RbTl2PuCl6 [P21/c, monoclinic] | r2SCAN+U | average QTAIM charge of Rb: 0.88 e | average QTAIM charge of Tl: 0.77 e | average QTAIM charge of Pu: 2.07 e | average QTAIM charge of Cl: -0.75 e